DFT results

1. NdVO4 (I41/amd): r2SCAN (remark: 4f moments left out) net magnetic moment 0.00 μB per formula unit
2. Mn5Te8 (P-3m1): r²SCAN+rVV10 total magnetic moment 19.02 μB/formula unit
3. Fe2MgSc3Si4 (Cm): r2SCAN total spin moment per formula unit 0.17 μB
4. Mn2CoO5 (P2_1): r²SCAN+U magnetic moment per formula unit 3.00 μB